Calculated properties

ordered HfAs0.5P0.5 [R3m, No. 160] by r²SCAN -> energy above hull 55 meV/atom, cohesive energy 6.04 eV/atom, states at Fermi level 0.11 per eV per atom, unenhanced Sommerfeld coefficient 0.54 mJ/(mol K²), density 10.25 g/cm³, formation energy with spin-orbit coupling -1.297 eV/atom
Hf2Co [Pnma] by r²SCAN -> energy above hull 51 meV/atom, cohesive energy 6.04 eV/atom, states at Fermi level 0.73 per eV per atom, unenhanced Sommerfeld coefficient 5.16 mJ/(mol K²), density 12.86 g/cm³, formation energy with spin-orbit coupling -0.231 eV/atom
Ti12CoIn3 [P4/mmm] by r²SCAN -> energy above hull 52 meV/atom, cohesive energy 4.41 eV/atom, states at Fermi level 0.74 per eV per atom, unenhanced Sommerfeld coefficient 27.8 mJ/(mol K²), density 5.67 g/cm³
Co6FeMn [Amm2, No. 38] by r²SCAN -> energy above hull 10 meV/atom, cohesive energy 4.64 eV/atom, states at Fermi level 0.70 per eV per atom, unenhanced Sommerfeld coefficient 13.20 mJ/(mol K²), density 8.49 g/cm³
Mn2FeSi [I4/mmm] by r²SCAN -> energy above hull 47 meV/atom, cohesive energy 4.18 eV/atom, states at Fermi level 0.43 per eV per atom, unenhanced Sommerfeld coefficient 4.04 mJ/(mol K²), density 6.63 g/cm³
NiCoAs [Pnma, No. 62] by r²SCAN -> energy above hull 86 meV/atom, cohesive energy 4.21 eV/atom, states at Fermi level 0.30 per eV per atom, unenhanced Sommerfeld coefficient 2.13 mJ/(mol K²), density 8.90 g/cm³
Y4AgSe3 [Cmmm] by r²SCAN -> energy above hull 31 meV/atom, cohesive energy 4.93 eV/atom, states at Fermi level 0.64 per eV per atom, unenhanced Sommerfeld coefficient 12.08 mJ/(mol K²), density 5.91 g/cm³
AlRh3Mg2 [Cmmm, No. 65] by r²SCAN -> energy above hull 2 meV/atom, cohesive energy 4.64 eV/atom, states at Fermi level 0.35 per eV per atom, unenhanced Sommerfeld coefficient 4.98 mJ/(mol K²), density 7.52 g/cm³
Ru4Nb3Ti [P4/mmm, No. 123] by r²SCAN -> energy above hull 52 meV/atom, cohesive energy 6.53 eV/atom, states at Fermi level 0.66 per eV per atom, unenhanced Sommerfeld coefficient 12.40 mJ/(mol K²), density 9.79 g/cm³
Ca2IrZn [R3m] by r2SCAN+rVV10 -> energy above hull 72 meV/atom, cohesive energy 3.75 eV/atom, states at Fermi level 0.65 per eV per atom, unenhanced Sommerfeld coefficient 6.08 mJ/(mol K²), density 5.10 g/cm³, formation energy with spin-orbit coupling -0.302 eV/atom
La6Ge3TeSe2 [C2/m] by r2SCAN+rVV10 -> energy above hull 18 meV/atom, cohesive energy 5.39 eV/atom, states at Fermi level 0.13 per eV per atom, unenhanced Sommerfeld coefficient 3.6 mJ/(mol K²), density 6.02 g/cm³, formation energy with spin-orbit coupling -1.605 eV/atom
π-phase Ni2Cr3N by r²SCAN -> energy above hull 67 meV/atom, cohesive energy 4.31 eV/atom, states at Fermi level 0.66 per eV per atom, unenhanced Sommerfeld coefficient 9.36 mJ/(mol K²), density 7.38 g/cm³
Pt3Ni4W [C2/m, No. 12] by r²SCAN -> energy above hull 44 meV/atom, cohesive energy 5.59 eV/atom, states at Fermi level 0.74 per eV per atom, unenhanced Sommerfeld coefficient 13.92 mJ/(mol K²), density 16.1 g/cm³, formation energy with spin-orbit coupling -0.133 eV/atom
BiBa3Te2O9 [P-3m1, No. 164] by r²SCAN -> energy above hull 133 meV/atom, cohesive energy 4.53 eV/atom, states at Fermi level 0.10 per eV per atom, unenhanced Sommerfeld coefficient 3.6 mJ/(mol K²), density 6.95 g/cm³, formation energy with spin-orbit coupling -1.925 eV/atom
Fe3Ge [Pm-3m] by r²SCAN -> energy above hull 0.0 meV/atom, cohesive energy 4.54 eV/atom, states at Fermi level 0.35 per eV per atom, unenhanced Sommerfeld coefficient 3.28 mJ/(mol K²), density 8.11 g/cm³
Tl2Mn3S6 [C2/m] by r²SCAN -> energy above hull 4 meV/atom, cohesive energy 3.62 eV/atom, states at Fermi level 0.38 per eV per atom, unenhanced Sommerfeld coefficient 9.9 mJ/(mol K²), density 5.30 g/cm³, formation energy with spin-orbit coupling -0.722 eV/atom